Sc-Hf-Cu-Ag compound Sc2Hf2Cu3Ag (I4mm) by PET-OMat-S (machine-learned potential) => cell volume 286.6 Å³, number of atoms in the cell 16
Ba4Cu (Cmce) by r2SCAN => unit-cell volume (20 atoms) 1109 Å³, volume per atom 55.44 Å³
Al1 P1 S1 Sn1 (P3m1) by rVV10 => unit cell volume (4 atoms) 100.1 Å³
Gd2 I2 Sb1 (P-3m1) by r2SCAN+rVV10 => unit cell volume 175.8 Å³, number of atoms in the cell 5
Nb3MoSi2Ge2 (Pmm2) by PET-OMAD-S (machine-learned potential) (remark: doubtful: it relaxed to a cell whose proportions differ from the given one's by over 8%) => conventional cell volume 127.9 Å³, number of atoms in the cell 8, volume per atom 15.99 Å³
B1 Br1 H4 Tl2 (R3m) by r2SCAN+rVV10 => unit-cell volume (hexagonal axes, Z = 3) 444.2 Å³
Lu2SbBi (R-3m) by r2SCAN => conventional cell volume (hexagonal axes, 12 atoms) 346.7 Å³
lithium tantalum oxide Li2TaO3 (Ama2) by r2SCAN => unit cell volume 1325 Å³, number of atoms in the cell 144, volume per atom 9.200 Å³